DFT results

Calculations on Sr3Ge4Si2 (C2/m) with r2SCAN meta-GGA yield an E_hull of 80 meV per atom, a cohesive energy per atom of 3.80 eV atom⁻¹, a total DOS at the Fermi energy of 0.33 per eV per atom, a Sommerfeld constant without mass enhancement of 7.11 mJ/(mol K²) and a crystal density of 4.48 g/cm^3.

Calculations on Ag5Au2Sn (Pbam) with r2SCAN meta-GGA yield an E_hull of 26 meV per atom, a cohesive energy per atom of 3.10 eV atom⁻¹, a total DOS at the Fermi energy of 0.28 per eV per atom, a Sommerfeld constant without mass enhancement of 5.36 mJ/(mol K²), a crystal density of 12.11 g/cm^3 and an energy of formation including the spin-orbit interaction of -0.036 eV atom⁻¹.

Calculations on Pd3CuIn2 (P4/mmm) with r2SCAN meta-GGA yield an E_hull of 50 meV per atom, a cohesive energy per atom of 3.94 eV atom⁻¹, a total DOS at the Fermi energy of 0.36 per eV per atom, a Sommerfeld constant without mass enhancement of 5.04 mJ/(mol K²) and a crystal density of 10.6 g/cm^3.

Calculations on Mo4Ru (C2/m) with r2SCAN meta-GGA yield an E_hull of 99 meV per atom, a cohesive energy per atom of 5.68 eV atom⁻¹, a total DOS at the Fermi energy of 0.62 per eV per atom, a Sommerfeld constant without mass enhancement of 7.30 mJ/(mol K²) and a crystal density of 10.55 g/cm^3.

With r2SCAN meta-GGA, we obtain for Sr2Cu4InGe3 (P-4m2) an E_hull of 50 meV per atom, a cohesive energy per atom of 3.67 eV atom⁻¹, a total DOS at the Fermi energy of 0.41 per eV per atom, a Sommerfeld constant without mass enhancement of 9.7 mJ/(mol K²) and a crystal density of 6.60 g/cm^3.

With r2SCAN meta-GGA, we obtain for La2Co2Sn (C2/c) an E_hull of 169 meV per atom, a cohesive energy per atom of 4.40 eV atom⁻¹, a total DOS at the Fermi energy of 0.64 per eV per atom, a Sommerfeld constant without mass enhancement of 7.60 mJ/(mol K²), a crystal density of 7.42 g/cm^3 and an energy of formation including the spin-orbit interaction of -0.290 eV atom⁻¹.

Calculations on Y2RuPtC (P4/mmm) with r2SCAN meta-GGA yield an E_hull of 95 meV per atom, a cohesive energy per atom of 6.26 eV atom⁻¹, a total DOS at the Fermi energy of 0.43 per eV per atom, a Sommerfeld constant without mass enhancement of 5.10 mJ/(mol K²), a crystal density of 8.72 g/cm^3 and an energy of formation including the spin-orbit interaction of -0.673 eV atom⁻¹.

Calculations on Sr2LaAg3 (Cmmm) with r2SCAN meta-GGA yield an E_hull of 36 meV per atom, a cohesive energy per atom of 2.93 eV atom⁻¹, a total DOS at the Fermi energy of 0.74 per eV per atom, a Sommerfeld constant without mass enhancement of 10.50 mJ/(mol K²) and a crystal density of 6.07 g/cm^3.